First-principles data

Formula; Space group; Functional; Result
Ag2HgGeTeS3; Cm; DFT-HSE06; volume of the conventional unit cell (16 atoms) 405.1 Å³
CdBe₄SSe₄; Imm2, No. 44; PET-MAD-S 1.6 (machine-learned potential); unit cell volume (20 atoms) 371.8 Å³
ScSbSe₃; P2₁/m, No. 11; rVV10; conventional cell volume (Z = 2) 271.4 Å³
intermetallic Au₂Ga; P6₃/mmc, No. 194; DFT-PBEsol; "volume of the unit cell (Z = 2) 111.2 Å³; volume per atom 18.54 Å³"
NbSiSe₄I₄; P-1, No. 2; r²SCAN+rVV10; volume of the unit cell (Z = 2) 693.0 Å³
intermetallic YNi₆Pd₆; Immm, No. 71; DFT-r2SCAN; "volume of the unit cell 359.1 Å³; number of atoms in the cell 26; volume per atom 13.81 Å³"
SbTe₅; P2/m, No. 10; DFT-PBEsol; unit-cell volume (6 atoms) 187.7 Å³
zirconium indium nitride Zr₆In₂N; P4/mmm, No. 123; DFT-PBEsol; "conventional cell volume 175.5 Å³; number of formula units Z 1; volume per atom 19.50 Å³"
intermetallic Y₂Ni₉Ga; Cmmm, No. 65; DFT-r2SCAN; "unit cell volume 324.0 Å³; number of atoms in the cell 24"
magnesium copper zinc oxide MgCu₂ZnO₄; P3m1, No. 156; DFT-PBEsol; "cell volume 91.74 Å³; number of formula units Z 1"
tetragonal double perovskite strontium zinc tungstate; -; DFT-r2SCAN; unit cell volume (20 atoms) 251.4 Å³
Ge2ON2; C2/m; r²SCANh; "cell volume 202.8 Å³; number of atoms in the cell 20; volume per atom 10.14 Å³"